Calculated properties

crystal; space group; functional; volume-normalised absorption cross-section of a small spherical particle in water over 400–700 nm [μm²/μm³]; volume-normalised absorption cross-section of a small spherical particle in water over 700–1350 nm [μm²/μm³]
MgZr2Cu6; P6/mmm, No. 191; r2SCAN; 18; 3.9